r2SCAN+rVV10 predicts that Pb2(SO4)F2 (space group C2/c) has a density of 7.11 g/cc, an energy above the convex hull of competing phases of -2 meV atom⁻¹ and a cohesive energy of 4.45 eV/atom. When it is measured, the density is 6.96 g/cm³ (grandreefite, single crystal, calculated from X-ray cell).
DFT-r2SCAN predicts that C15 NpIr2 has a density of 19.04 g/cc, an energy above the convex hull of competing phases of -106 meV atom⁻¹, a cohesive energy of 6.92 eV/atom and a density of states at the Fermi level of 1.17 per eV per atom.
DFT-r2SCAN predicts that PaIr3 (space group Pm-3m) has a density of 20.00 g/cc, an energy above the convex hull of competing phases of -222 meV atom⁻¹, a cohesive energy of 7.83 eV/atom and a density of states at the Fermi level of 0.42 per eV per atom.
r2SCAN+rVV10 predicts that LaBi2O4Cl (space group P4/mmm, tetragonal) has a density of 7.76 g/cc, an energy above the convex hull of competing phases of -57 meV atom⁻¹ and a cohesive energy of 5.00 eV/atom.
rev-vdW-DF2 predicts that SrPdN (space group P42/mmc) has a density of 6.17 g/cc, an energy above the convex hull of competing phases of 51 meV atom⁻¹ and a density of states at the Fermi level of 0.41 per eV per atom.
DFT-r2SCAN gives CoOsTaO6 (space group P4_2nm, tetragonal) a density of 8.82 g/cc, an energy above the convex hull of competing phases of 32 meV atom⁻¹ and a cohesive energy of 6.11 eV/atom.
DFT-r2SCAN gives CaAl6 (space group Pm-3m, cubic) a density of 1.469 g/cc, an avg. NN distance rNN of 2.731 Å, a lattice constant a of 6.112 Å and a mean distance d_avg of the 5 nearest atoms from the Al site of 2.566 Å.
DFT-r2SCAN gives CsInO2 (space group I-42d, tetragonal) a density of 5.51 g/cc.
DFT-r2SCAN predicts that KBa4Zn2Al3Bi (space group P3m1) has a density of 4.71 g/cc, an energy above the convex hull of competing phases of 34 meV atom⁻¹, a cohesive energy of 2.71 eV/atom and a density of states at the Fermi level of 0.20 per eV per atom.
DFT-r2SCAN gives PbIF (space group Pnma, orthorhombic) a density of 7.01 g/cc, an energy above the convex hull of competing phases of 13 meV atom⁻¹ and a cohesive energy of 3.31 eV/atom.
DFT-PBE predicts that La2CoCrO6 (space group P2_1/c, monoclinic) has a density of 6.92 g/cc, an energy above the convex hull of competing phases of 37 meV atom⁻¹ and a cohesive energy of 6.13 eV/atom.
r2SCAN+rVV10 predicts that K3LuBr6 (space group C2/c, monoclinic) has a density of 3.80 g/cc, an energy above the convex hull of competing phases of 24 meV atom⁻¹ and a cohesive energy of 3.65 eV/atom.
DFT-PBE predicts that Co2SbAs5 (space group C2/m, monoclinic) has a density of 6.83 g/cc, a cohesive energy of 3.69 eV/atom and a density of states at the Fermi level of 0.00 per eV per atom.
DFT-r2SCAN predicts that VSiP (space group P4/nmm, tetragonal) has a density of 4.61 g/cc, a cohesive energy of 4.78 eV/atom and a density of states at the Fermi level of 0.164 per eV per atom.
DFT-r2SCAN gives RbKO (space group Pnma, orthorhombic) a density of 3.42 g/cc, an energy above the convex hull of competing phases of 40 meV atom⁻¹ and a cohesive energy of 2.55 eV/atom.
DFT-r2SCAN gives Ca6PtI10 (space group P-3m1, trigonal) a density of 4.15 g/cc, an energy above the convex hull of competing phases of 51 meV atom⁻¹ and a cohesive energy of 3.52 eV/atom.
DFT-r2SCAN predicts that Ca2SbN3 (space group C2/m) has a density of 5.05 g/cc, an energy above the convex hull of competing phases of 74 meV atom⁻¹ and a cohesive energy of 4.17 eV/atom.
r2SCAN+U predicts that Fe4V3O13 (space group Cm, monoclinic) has a density of 1.86 g/cc.
DFT-PBE gives Pt5P2 (space group C2/c, monoclinic) (no spin) a density of 14.95 g/cc, a cohesive energy of 5.27 eV/atom and a density of states at the Fermi level of 0.32 per eV per atom.
DFT-r2SCAN predicts that ZnSeO4 (space group Cmcm) has a density of 4.75 g/cc, an energy above the convex hull of competing phases of -34 meV atom⁻¹ and a cohesive energy of 3.59 eV/atom.
DFT-r2SCAN predicts that Cs2Sc2Sn3O10 (space group C2/m, monoclinic) has a density of 5.68 g/cc and a cohesive energy of 5.21 eV/atom.
DFT-r2SCAN gives KCuAu2S2 (space group P2/c, monoclinic) a density of 6.10 g/cc, an energy above the convex hull of competing phases of 3 meV atom⁻¹ and a cohesive energy of 3.46 eV/atom.
DFT-r2SCAN gives Y3GaGe (space group Pnma, orthorhombic) a density of 5.45 g/cc, an energy above the convex hull of competing phases of 37 meV atom⁻¹, a cohesive energy of 4.59 eV/atom and a density of states at the Fermi level of 0.22 per eV per atom.
DFT-r2SCAN gives Sc2RhSi2 (space group Immm, orthorhombic) a density of 4.91 g/cc, an energy above the convex hull of competing phases of 69 meV atom⁻¹, a cohesive energy of 5.56 eV/atom and a density of states at the Fermi level of 0.75 per eV per atom.
r2SCAN+U+rVV10 gives CdMnWI7 (space group C2/m) a density of 5.76 g/cc and an energy above the convex hull of competing phases of 14 meV atom⁻¹.
DFT-r2SCAN gives YFe2AsN (space group Cmcm, orthorhombic) a density of 6.83 g/cc, an energy above the convex hull of competing phases of 27 meV atom⁻¹, a cohesive energy of 5.02 eV/atom and a density of states at the Fermi level of 0.27 per eV per atom.
DFT-PBEsol predicts that LiCu5Si2 (space group P4/mmm) has a density of 6.87 g/cc and a density of states at the Fermi level of 0.22 per eV per atom.
DFT-r2SCAN gives K5Na5Ga2O8 (space group P2_1, monoclinic) a density of 3.00 g/cc, an energy above the convex hull of competing phases of 17 meV atom⁻¹ and a cohesive energy of 3.57 eV/atom.
DFT-r2SCAN predicts that BaPtSi3 (space group I4mm, tetragonal) has a density of 7.01 g/cc, a cohesive energy of 4.99 eV/atom and a density of states at the Fermi level of 0.33 per eV per atom.
DFT-r2SCAN gives NaAgBr2 (space group P4/mmm, tetragonal) a density of 4.82 g/cc and an energy above the convex hull of competing phases of 4 meV atom⁻¹.
DFT-r2SCAN predicts that TlPdF3 (space group Fd-3m, cubic) has a density of 6.92 g/cc, an energy above the convex hull of competing phases of 97 meV atom⁻¹ and a cohesive energy of 3.35 eV/atom. In experiments on TlPdF3 (perovskite, Pm-3m), the density is 7.67 g/cm³ (X-ray).
DFT-PBE predicts that delta-Ni5Ga3 has a density of 8.72 g/cc, an energy above the convex hull of competing phases of -2 meV atom⁻¹, a cohesive energy of 4.32 eV/atom and a density of states at the Fermi level of 0.54 per eV per atom.